Simulation summary

B2 RuAl (Pm-3m); LAK; conventional cell volume: 27.29 Å³; number of formula units Z: 1